DFT results

[r2SCAN] ZrRhCu (space group Imm2): interband ε2 (0.5 eV) = 22, interband ε2 (0.75 eV) = 45, interband ε2 (1 eV) = 24, interband ε2 (1.25 eV) = 13, interband ε2 (1.5 eV) = 12, interband ε2 (2 eV) = 15
[r2SCAN+rVV10] Tl2SeS2 (space group Cmc21): theoretical band gap = 0.8 eV
[TM] CdK2O2 (space group I4/mmm) (remark: doubtful): hole mass (harmonic mean over directions) = 2.328 m_e
[r2SCAN] RuPtSrO6 (space group P312), temp. 600 K: frequency below which heat is carried (50%) = 62 cm-1, frequency below which heat is carried (90%) = 159 cm-1
[HSE06+SOC] Be2RbP3O10 (space group C2/c), valence-band holes (remark: The holes are so heavy that they may hop rather than move in bands, which the calculation assumes): Seebeck coefficient at 600 K (doping 1e+18 per cm³) = 799 μV/K, Seebeck coefficient at 600 K (doping 1e+19 per cm³) = 600 μV/K, Seebeck coefficient at 600 K (doping 1e+20 per cm³) = 402 μV/K, Seebeck coefficient at 600 K (doping 1e+21 per cm³) = 196 μV/K
[r2SCAN+rVV10] Sr2SbO2Te2 (space group C2/m): interband ε2 (0.5 eV) = 0.00, interband ε2 (0.75 eV) = 0.04, interband ε2 (1 eV) = 0.13, interband ε2 (1.25 eV) = 0.56, interband ε2 (1.5 eV) = 3.3, interband ε2 (2 eV) = 6.9
[r2SCAN] ZnPt6Mg5 (space group Immm): field gradient Vzz (Zn) = 1.06 ×10²¹ V/m², field gradient's asymmetry (Zn) = 0.82, quadrupole coupling size (Zn) = 3.11 MHz, highest NQR line (Zn) = 0.849 MHz
[r2SCAN with HSE06 band edges] thortveitite (Sc2Si2O7), Mg(Sc) defect (remark: further charges may be stable): transition level above valence band (0/-1) = 1.54 eV, transition level below conduction band (0/-1) = 4.85 eV
[GW (G0W0 from HSE06)] B2AsSb (space group R3m), +1.5% uniaxial strain along [1-100]: theoretical band gap = 1.3 eV
[r2SCAN] Ta3C2 (space group P-3m1): volume = 13 Å³/atom
[LAK] Al4Ni2CoZr (space group P4/mmm), at the lattice parameters of TiCoNi2Al4: density of states within about 0.2 eV of the Fermi level = 0.416 states/eV per atom
[r2SCAN] TiLa4N5 (space group I4): field gradient Vzz (La) = -11.7 ×10²¹ V/m², field gradient's asymmetry (La) = 0.55, quadrupole coupling size (La) = 58.3 MHz, highest NQR line (La) = 12.1 MHz, field gradient Vzz (Ti) = 2.37 ×10²¹ V/m², field gradient's asymmetry (Ti) = 0.00
[r2SCAN] Hf2NbSi2 (space group P4/mbm): plasma frequency = 3.66 eV, rms Fermi velocity = 5.18 ×10⁵ m/s, resistivity times mean free path = 19.6 ×10⁻¹⁶ Ω m², lowest plasma frequency = 3.33 eV, highest plasma frequency = 3.81 eV, resistivity times mean free path along best axis = 18.4 ×10⁻¹⁶ Ω m²
[r2SCAN with HSE06 band edges] FeSi-type RuSi (space group P213), B on Si's site: transition level above valence band (0/-1) = 0.01 eV, transition level below conduction band (0/-1) = 0.73 eV
[Stillinger-Weber (force field)] HgSe (space group R3m): lowest optical phonon at the zone centre (negative if imaginary) = 21.94 cm⁻¹
[HSE06+SOC] AlP0.9375As0.0625/Ga0.75Al0.25P heterostructure on AlP(110): electron barrier from the first layer into the second = 0.447 eV, hole barrier from the first layer into the second = -0.403 eV, theoretical first layer's gap = 2.183 eV, theoretical second layer's gap = 2.227 eV
[r2SCAN] VNi5 (space group Cmmm): bulk modulus = 231 GPa
[r2SCAN] Ru2CoV3 (space group P4/mmm): mean interband ε2 from 800 to 2500 nm = 40
[r2SCAN with HSE06 band edges] zinc-blende ZnS (space group F-43m), S(i) defect: transition level above valence band (+1/0) = 0.65 eV, transition level below conduction band (+1/0) = 2.73 eV, transition level above valence band (0/-2) = 3.23 eV, transition level below conduction band (0/-2) = 0.14 eV
[r2SCAN+U] Np3CuK4O12 (space group I4/mmm): energy above hull = 53 meV/atom, density = 6.31 g/cm³
[MACE-MPA-0 (machine-learned potential)] AgYO2 (space group P63/mmc): volume = 17 Å³/atom
[r2SCAN+rVV10] MoWSe2S2 (space group P-3m1): electrons per atom (filled shells, W 5d) = 4.9, band centre from the valence band top (filled shells, W 5d) = -3.99 eV, electrons per atom (filled shells, Mo 4d) = 5.3, band centre from the valence band top (filled shells, Mo 4d) = -2.95 eV, electrons per atom (filled shells, Se 4p) = 4.2, band centre from the valence band top (filled shells, Se 4p) = -3.48 eV
[r2SCAN+rVV10] C22H32CdN12O10 (space group P-1): electrons per atom (filled shells, N 2p) = 3.3, band centre from the valence band top (filled shells, N 2p) = -4.39 eV, electrons per atom (filled shells, H 1s) = 0.6, band centre from the valence band top (filled shells, H 1s) = -5.94 eV
[r2SCAN+rVV10] NpI2F (space group R3m): energy above hull = 0.0 meV/atom, cohesive energy = 4.56 eV/atom, density = 7.01 g/cm³, formation energy with spin-orbit coupling = -2.314 eV/atom